With r2SCAN meta-GGA, we obtain for glassy Zr0.73La0.27Ox (remark: a learned potential made the glass) a low-frequency dielectric constant of 24.324. Calculations on holes in BiAs2S4 (P1) with HSE06 + spin-orbit coupling yield a peak τ-scaled power factor σS²/τ at room temperature of 6.9 ×10¹⁰ W/(m K² s), a peak τ-scaled power factor σS²/τ at 600 K of 14 ×10¹⁰ W/(m K² s) and a peak τ-scaled power factor σS²/τ at 900 K of 16 ×10¹⁰ W/(m K² s). Calculations on Rb3KIn2I6 (C2/m) with r²SCAN+rVV10 yield a cell volume per atom of 45.3 Å³/atom. Calculations on LaNiGeSi2 (I4mm) with r2SCAN meta-GGA yield a minimum nickel–silicon bond distance d_min of 2.32 angstrom, a minimum nickel–germanium bond distance d_min of 2.41 angstrom and a minimum lanthanum–germanium bond distance d_min of 3.14 angstrom. With r2SCAN meta-GGA, we obtain for CaNiCu2 (R-3m) a cell volume per atom of 17.4 Å³/atom. With vdW-DF2, we obtain for ZnMg3Se2S2 (Pm) (2/2 superlattice) a cell volume per atom of 25.1 Å³/atom. With r²SCAN+rVV10, we obtain for Gd3CBr5 (P-1) a total magnetic moment per atom of 0.00 μB/atom. With r2SCAN meta-GGA, we obtain for Ga2MgGeN4 (I-4) a cell volume per atom of 11.5 Å³/atom.